Calculated properties

According to r²SCAN+U+rVV10, MnNa2Br6 (P2_1/c) has a saturation magnetisation μ_0M_s of 0.15 T. At the r²SCAN+rVV10 level, Nb2F13 (P-1) shows a saturation magnetisation μ_0M_s of 0.058 T. According to r2SCAN, α-potassium tetrafluoroargentate(II) has a saturation magnetisation μ_0M_s of 0.095 T. According to r²SCAN+U, weberite-type CrNiNa2F7 has a saturation magnetisation μ_0M_s of 0.086 T. At the r2SCAN level, Ta4AmO11 (P6_322) shows a saturation magnetisation μ_0M_s of 0.39 T and a degree of spin polarisation at the Fermi energy of 61 %. At the r2SCAN level, PuPaNa2S4 (P2/m) shows a saturation magnetisation μ_0M_s of 0.43 T and a degree of spin polarisation at the Fermi energy of 100 %. According to r2SCAN, Mn17S18 (R-3m) has a saturation magnetisation μ_0M_s of 0.068 T and a degree of spin polarisation at the Fermi energy of 48 %. According to r2SCAN, Sr12Pd5In (Immm) has a saturation magnetisation μ_0M_s of 0.023 T and a degree of spin polarisation at the Fermi energy of -20 %. According to r²SCAN+rVV10, K3PaPu3Se8 (R-3m) has a saturation magnetisation μ_0M_s of 0.39 T. At the r2SCAN level, Fe2NiSe4 (Cm) shows a saturation magnetisation μ_0M_s of 0.16 T and a degree of spin polarisation at the Fermi energy of 10 %. According to r²SCAN+U+rVV10, V3Tl5Cl12 (P-62m) has a saturation magnetisation μ_0M_s of 0.18 T and a degree of spin polarisation at the Fermi energy of 100 %. At the r2SCAN level, Cr5NaSe8 (C2/m) shows a saturation magnetisation μ_0M_s of 0.58 T. At the r²SCAN+U level, VK2Cs3F9 (C2/m) shows a saturation magnetisation μ_0M_s of 0.038 T. According to r2SCAN, SnAgY2 (P2_1/m) has a saturation magnetisation μ_0M_s of 0.098 T and a degree of spin polarisation at the Fermi energy of 44 %. At the r2SCAN level, Sc5Ge2Te2 (Cmce) shows a saturation magnetisation μ_0M_s of 0.12 T and a degree of spin polarisation at the Fermi energy of -13 %. According to r2SCAN, Al3IrTi2 (P6_3/mmc) has a saturation magnetisation μ_0M_s of 0.29 T and a degree of spin polarisation at the Fermi energy of 30 %.